DFT results

* Ag2HfCl6 (space group P-31m), sheet, 1 layer: rVV10 surface ionization energy 7.0 eV
* K4VBr6 (space group R-3c, No. 167): r2SCAN+U+rVV10 energy above hull 0.0 meV/atom, density 3.31 g/cm³
* Sr2FeRuO6 (space group C2/m, No. 12): r2SCAN+U distance to the next valence band of its spin 0.01 eV
* Y4ON3 (space group Pm-3m, No. 221): r2SCAN wavelength (dip in reflectance) 610 nm, reflectance (dip in reflectance) 1 %